First-principles data

ZrC(100) [Fm-3m]/NbP(001) [I4_1md] interface | r²SCAN+rVV10 | shortest distance across 2.14 Å
RbLi2AsI6 (space group R-3) | r²SCAN+rVV10 | band centre from the valence band top (filled shells, I 5p) -1.21 eV
intermetallic Ca3Cu2 (space group Cmc2_1) | r²SCAN+rVV10 | elastic constant (C44) 16.2 GPa | elastic constant (C55) 21.4 GPa | elastic constant (C66) 10.8 GPa
Po2Se (space group P6_3mc) | DFT (r2SCAN) | r2SCAN gap without the coupling 0.61 eV